DFT results

compound & symmetry & system & theory & remark & result \\
\hline
ordered Sr$_{0.5}$Ca$_{0.5}$Y$_2$O$_4$ & Amm2 & under biaxial strain of -2.4% in the (001) plane & DD-r2SCANH & - & theoretical E$_{gap}$ 5.56 eV \\
RbFeS$_2$O$_8$ & P$\bar{3}$ & - & r2SCAN with spin–orbit coupling & - & MCA constant 0.058 MJ/m³; anisotropy energy E$_{ani}$ 0.062 meV per magnetic atom \\
rocksalt ScS & Fm$\bar{3}$m & fluorine on the sulfur site ($\mathrm{F_{S}}$), 1 in every 16 substituted & hybrid DFT (HSE06) & doubtful & substitutional energy -0.45 eV \\
NaCuNpBr6 & P-31c & - & r2SCAN+U+rVV10 & - & occupied Br 4p band center relative to the valence band maximum -2.55 eV \\
Mn$_2$MgRb$_3$F$_9$ & P$\bar{3}$m1 & - & r2SCAN+U & - & average net Bader charge per Rb atom 0.90 e; average net Bader charge per Mg atom 1.79 e; average net Bader charge per Mn atom 1.64 e; average net Bader charge per F atom -0.86 e \\
ordered Zr$_{0.5}$Ti$_{1.5}$C & P$\bar{3}$m1 & - & DFT (r2SCAN) & - & E$_f$ -0.67 eV per atom \\
SnHgAg$_2$Te$_2$Se$_2$ & Fmm2 & electron carriers & r2SCAN with spin–orbit coupling & The undoped crystal's own electrons and holes change the coefficient by 10 μV/K or more up to 10¹⁹ per cm³ at 300 K, up to 10¹⁹ at 600 K and up to 10²⁰ at 900 K, and the second set's often at heavier doping and lower temperature too. Those values hang on the overlap, and on giving electrons and holes the same relaxation time. r2SCAN can close a real gap. HSE06 gives these bands a gap of 0.12 eV & Seebeck coefficient at 600 K and a carrier concentration of 1e+18 cm⁻³ -40 μV K⁻¹; Seebeck coefficient at 600 K and a carrier concentration of 1e+19 cm⁻³ -71 μV K⁻¹; Seebeck coefficient at 600 K and a carrier concentration of 1e+20 cm⁻³ -89 μV K⁻¹ \\
ScSbS$_2$ & P1 & - & PET-MAD-S 1.6 (machine-learned potential) & doubtful & E$_f$ -1.42 eV per atom \\
Sr2HfRuO6 & Fm-3m & - & DFT (r2SCAN) & - & N(E$_F$) including spin-orbit coupling 0.26 per eV per atom \\
monoclinic Nb$_2$Ca$_2$O$_7$ & - & neutral niobium vacancy defect ($\mathrm{Vac_{Nb}}$), 2a position, fractional coordinates 0.41, 0.44, 0.17, niobium-rich environment & DFT (r2SCAN) & - & formation energy 13.53 eV \\
RuGdO$_4$ & C2/c & - & DFT (r2SCAN) & - & separation of the two highest valence bands in the VBM spin channel 0.05 eV \\
SiSn (Sn content 3.125%)/SiGe (Ge content 25%) heterojunction, (001) orientation, at the in-plane lattice constant of Si$_{0.75}$Ge$_{0.25}$ & - & - & HSE06 with spin–orbit coupling & - & conduction band offset E$_c$(Si$_{0.75}$Ge$_{0.25}$) − E$_c$(Si$_{0.96875}$Sn$_{0.03125}$) 0.133 eV; valence band offset E$_v$(Si$_{0.96875}$Sn$_{0.03125}$) − E$_v$(Si$_{0.75}$Ge$_{0.25}$) -0.095 eV; theoretical energy gap of Si$_{0.96875}$Sn$_{0.03125}$ 0.982 eV; theoretical energy gap of Si$_{0.75}$Ge$_{0.25}$ 1.020 eV \\
B2 AlCo & Pm$\bar{3}$m & - & revPBE+D3 & - & elastic stiffness coefficient c$_{33}$ 346 GPa; elastic stiffness coefficient c$_{44}$ 169 GPa; elastic stiffness coefficient c$_{66}$ 169 GPa \\
GeBi$_2$Te$_4$ & R$\bar{3}$m & under biaxial strain of +2% in the (10$\bar{1}$0) plane, other dimensions fixed & rVV10 & - & electron band mass 0.13 mₑ \\
ZnCd$_6$Se$_7$ & R3m & - & AM05 & - & theoretical minimum vertical band gap 0.547 eV \\
Ga$_3$NiSr$_4$ & Pmm2 & - & DFT (r2SCAN) & - & ρ × λ (worst axis) 47.2 ×10⁻¹⁶ Ω m² \\
AgCo$_2$Zr$_2$ & Immm & under biaxial strain of -0.75% in the (001) plane & PET-OMat-S (machine-learned potential) & - & total energy per atom referenced to zero strain 1.145 meV/atom; average of the two in-plane principal stresses (tension taken as positive) -1.483 GPa \\
Nd2MgSnO6 & P21/c & - & DFT (r2SCAN) & - & Fröhlich coupling constant α for electrons 1.92; conduction-band polaron binding energy 127 meV; polaron-renormalized electron effective mass 0.72 mₑ; average ħω_LO 65 meV \\
NiPbSr$_3$O$_6$ & R$\bar{3}$c & T = 600 K & r2SCAN+U & - & frequency ω at which the normalized cumulative κ$_L$ of 100 nm grains reaches 50% 65 cm-1; frequency ω at which the normalized cumulative κ$_L$ of 100 nm grains reaches 90% 215 cm-1 \\
PdZr$_5$Ge$_2$ & Cmcm & - & a learned potential, on a structure that the potential relaxed and DFT didn't & - & MLIP-relaxed volume (no DFT relaxation) 19.54 Å^3/atom; E$_f$ (MLIP energy and geometry, not DFT-relaxed) -0.682 eV per atom; MLP-predicted formation energy with respect to competing phases for a structure relaxed by the MLP only, without DFT 82 meV/atom \\
K4Ce3HfSe8 & R-3m & - & r2SCAN+rVV10 & - & μ_0M_s 0.096 T; Fermi-level spin polarization 79 % \\
MgBa$_3$Si$_2$ & Ibam & - & DFT (r2SCAN) & - & m$_h$* (∥ c) 0.51 mₑ; a-axis hole effective mass 0.77 mₑ; effective mass of holes in the b direction 2.4 mₑ \\
Pd2Au6Al & C2/m & (110) surface, 8.7 Å film & HSE12s & doubtful: it includes the strain energy of another functional's geometry & γ$_{surf}$ 1.15 J/m^2 \\
LaFeCo2 & R-3m & - & DFT (r2SCAN) & - & elastic constant C$_{11}$ 140 GPa; elastic constant C$_{12}$ 92.9 GPa; elastic constant C$_{13}$ 37.5 GPa; elastic constant C$_{33}$ 157 GPa; elastic constant C$_{44}$ 10.9 GPa; elastic constant C$_{14}$ 6.3 GPa \\